Computed values

K2ZnPt2O6 (C2/m) | r²SCAN | distance to the convex hull 0.0 meV atom⁻¹ | E_coh 4.10 eV/atom | D_calc 6.87 g/cm³ | DFT+SOC formation energy -1.243 eV/atom
Sn2H3CPO3Cl2 (P-1) | r2SCAN+rVV10 | distance to the convex hull 0.0 meV atom⁻¹ | E_coh 4.26 eV/atom | D_calc 3.51 g/cm³ | DFT+SOC formation energy -1.228 eV/atom
NpRb₂Br₂Cl₄ (I4/mmm) | r2SCAN+rVV10 | distance to the convex hull 7 meV atom⁻¹ | E_coh 3.82 eV/atom | D_calc 4.11 g/cm³ | DFT+SOC formation energy -2.172 eV/atom
Ga₂CaO₄ (Pna2₁) | r²SCAN | distance to the convex hull 0.0 meV atom⁻¹ | E_coh 5.19 eV/atom | D_calc 4.44 g/cm³
Rb₃SF (P4/mbm) | r2SCAN+rVV10 | distance to the convex hull 18 meV atom⁻¹ | E_coh 3.18 eV/atom | D_calc 3.50 g/cm³
Mg₃K₂CsH₉ (R3̄m) | r²SCAN | distance to the convex hull 34 meV atom⁻¹ | E_coh 2.22 eV/atom | D_calc 2.15 g/cm³
hexagonal Lu₂O₃ | r²SCAN | distance to the convex hull 81 meV atom⁻¹ | E_coh 7.22 eV/atom | D_calc 10.43 g/cm³; vs expt.: Lu2O3 (cubic, Ia-3): density 9.41 g/cm³ (298 K)
Sc₂Tl₂TeS₆ (C2/m) | r2SCAN+rVV10 | distance to the convex hull 19 meV atom⁻¹ | E_coh 4.25 eV/atom | D_calc 4.91 g/cm³ | DFT+SOC formation energy -1.118 eV/atom
NaCeSe4 (P4/nbm) | r2SCAN+rVV10 | distance to the convex hull 20 meV atom⁻¹ | E_coh 4.01 eV/atom | D_calc 5.28 g/cm³
ThMgK₂Te₄ (P2/m) | r2SCAN+rVV10 | distance to the convex hull 31 meV atom⁻¹ | E_coh 3.83 eV/atom | D_calc 4.99 g/cm³ | DFT+SOC formation energy -1.325 eV/atom
CuCsTe (C2/m) | r2SCAN+rVV10 | distance to the convex hull 0.0 meV atom⁻¹ | E_coh 3.21 eV/atom | D_calc 5.25 g/cm³ | DFT+SOC formation energy -0.732 eV/atom
Cs₂BaSe₂O₆ (R3̄m) | r²SCAN | distance to the convex hull 35 meV atom⁻¹ | E_coh 4.09 eV/atom | D_calc 4.54 g/cm³
ThGaCsS₄ (P2₁/m) | r2SCAN+rVV10 | distance to the convex hull 43 meV atom⁻¹ | E_coh 4.90 eV/atom | D_calc 4.83 g/cm³ | DFT+SOC formation energy -1.688 eV/atom
Co₂Ba₂CsF₁₁ (I4̄m2) | r2SCAN+U | distance to the convex hull 0.0 meV atom⁻¹ | D_calc 4.45 g/cm³
ZnGa2S4 (I-42m) | r²SCAN | distance to the convex hull 9 meV atom⁻¹ | E_coh 3.59 eV/atom | D_calc 3.80 g/cm³; vs expt.: ZnGa2S4 (phase not stated): density 3.8 g/cm³ (defect chalcopyrite structure uncertain)
ThAlSbO₆ (P312) | r²SCAN | distance to the convex hull 22 meV atom⁻¹ | E_coh 6.15 eV/atom | D_calc 7.00 g/cm³ | DFT+SOC formation energy -2.915 eV/atom
TlCo2PaO6 (Cmcm) | r2SCAN+U | distance to the convex hull 190 meV atom⁻¹ | D_calc 6.17 g/cm³ | DFT+SOC formation energy -1.961 eV/atom
UPb₂KBr₈ (P2/m) | r2SCAN+U | distance to the convex hull 40 meV atom⁻¹ | D_calc 4.81 g/cm³
CaO₂Br (C2/m) | r²SCAN | distance to the convex hull 80 meV atom⁻¹ | E_coh 3.88 eV/atom | D_calc 3.20 g/cm³
Dy2OS2 (P21/c) | r²SCAN (remark: 4f levels left out) | distance to the convex hull 9 meV atom⁻¹ | D_calc 7.01 g/cm³
Zn₂TlCsCl₈ (R3̄) | r2SCAN+rVV10 | distance to the convex hull 26 meV atom⁻¹ | E_coh 2.85 eV/atom | D_calc 3.92 g/cm³ | DFT+SOC formation energy -1.423 eV/atom
CuRb₂ICl₃ (Aea2) | r2SCAN+rVV10 | distance to the convex hull 13 meV atom⁻¹ | E_coh 3.12 eV/atom | D_calc 3.63 g/cm³ | DFT+SOC formation energy -1.523 eV/atom
Cs2RbMn2Cl7 (I4/mmm) | r2SCAN+U+rVV10 | distance to the convex hull 6 meV atom⁻¹ | D_calc 3.41 g/cm³
PuI2F (R3m) | r2SCAN+rVV10 | distance to the convex hull 0.0 meV atom⁻¹ | E_coh 4.25 eV/atom | D_calc 7.22 g/cm³ | DFT+SOC formation energy -2.339 eV/atom
PuSr₂KO₅ (Immm) | r2SCAN+U | distance to the convex hull 43 meV atom⁻¹ | D_calc 5.64 g/cm³
V₂AlTlO₈ (C2/m) | r²SCAN | distance to the convex hull 0.0 meV atom⁻¹ | E_coh 5.48 eV/atom | D_calc 5.07 g/cm³ | DFT+SOC formation energy -2.323 eV/atom
C₁₁H₁₃ClN₂O₂ (P2₁) | r2SCAN+rVV10 | distance to the convex hull 155 meV atom⁻¹ | E_coh 4.83 eV/atom | D_calc 1.46 g/cm³
Al₂CdI₈ (C2/m) | r2SCAN+rVV10 | distance to the convex hull 8 meV atom⁻¹ | E_coh 2.59 eV/atom | D_calc 4.46 g/cm³ | DFT+SOC formation energy -0.715 eV/atom
Y₂Si₉B₃₆C (Cm) | r²SCAN | distance to the convex hull 0.0 meV atom⁻¹ | E_coh 6.08 eV/atom | D_calc 2.85 g/cm³
TiFeBiSrO₆ (R3) | r2SCAN+U | distance to the convex hull 21 meV atom⁻¹ | D_calc 6.65 g/cm³ | DFT+SOC formation energy -2.431 eV/atom
Rb2OsBr5Cl (I4mm) | r2SCAN+rVV10 | distance to the convex hull 0.0 meV atom⁻¹ | E_coh 3.27 eV/atom | D_calc 4.84 g/cm³ | DFT+SOC formation energy -1.152 eV/atom
Au₂Cl₃ (Fdd2) | r2SCAN+rVV10 | distance to the convex hull 85 meV atom⁻¹ | E_coh 2.61 eV/atom | D_calc 6.93 g/cm³ | DFT+SOC formation energy -0.288 eV/atom